Calculated properties

compound  symmetry  theory  remark  result
Mg5Ni3Si4  Pm  DFT-LDA  -  total spin moment per formula unit 0.00 μB
FeRuCe$_{2}$Si$_{2}$  No. 115  DFT (PBEsol)  another spin order may be lower  magnetic moment per formula unit 0.51 μB
SnAlSbTe  No. 160  r2SCAN+rVV10  -  magnetic moment 0.00 μB per formula unit
CuCeH$_{4}$  No. 40  r2SCAN meta-GGA  -  total spin moment 0.00 μB/formula unit